Calculated properties

## C11H24BrNO2 in P-1
r2SCAN+SOC results
r2SCAN band gap with spin-orbit coupling: 4.73 eV

## La2N4SnSr in Cmcm, #63
r2SCAN+SOC results
r2SCAN band gap with spin-orbit coupling: 0.78 eV

## ordered K1.5Na0.5Te in Ibam, #72
r2SCAN+SOC results
r2SCAN band gap with spin-orbit coupling: 2.34 eV

## ThGeO4 in I41/amd
r2SCAN+SOC results
r2SCAN band gap with spin-orbit coupling: 4.64 eV